| compound | symmetry | functional | remark | electron effective mass m* [m0] |
|---|---|---|---|---|
| CaFe3Si4O12 | C2, No. 5 | r²SCAN+U | - | 1.70 |
| suanite (Mg2B2O5) | - | r2SCAN | - | 0.49 |
| CsK2Au3Bi2 | R-3m, No. 166 | optPBE-vdW | - | 0.24 |
| Mg2GaPN4 | Pmn2_1, No. 31 | r²SCAN+rVV10 | - | 0.33 |
| CaMgGe | Pnma | r2SCAN | - | 0.55 |
| Aurivillius-phase BaBi2Nb2O9 | - | r2SCAN | - | 0.47 |
| Rb2PaUO6 | P4/mmm | r2SCAN | - | 2.60 |
| C5H13NO7 | P21 | r²SCAN+rVV10 | - | 5.50 |
| Li3CuCl4 | R3m, No. 160 | r²SCAN+SOC | - | 0.47 |
| Ga4Al3As7 | R3 | LAK | doubtful: the result may owe much to the strain of another method's geometry | 0.11 |
| K3Bi2PuSe6 | C2/m, No. 12 | r²SCAN+rVV10 | - | 21.00 |
| AlWO4 | C2/m, No. 12 | r²SCAN+U | - | 3.80 |
| Ca3NiCl8 | R-3m, No. 166 | r²SCAN+U+rVV10 | - | 6.30 |
| ordered Sn0.75Ge0.25Se | Cm, No. 8 | rVV10 | doubtful | 0.41 |
| RbTlCdCl6 | P312, No. 149 | r²SCAN+rVV10 | - | 1.20 |
| As2TeO6 | Aea2, No. 41 | r2SCAN | - | 0.58 |
| Ga2Al2PAs3 | Pmm2 | HSE06 | doubtful | 0.33 |